DFT results

Q: What does G₀W₀@HSE06 with spin-orbit coupling give for cubic Bi3PbPt4HfY3 in P-43m, cubic (start: HSE06)?
A: The classification margin from one-shot GW is 0.75 eV, the E_inv (G0W0, negative for inverted bands) is -0.75 eV and the lasting inversion energy from one-shot GW is -0.75 eV.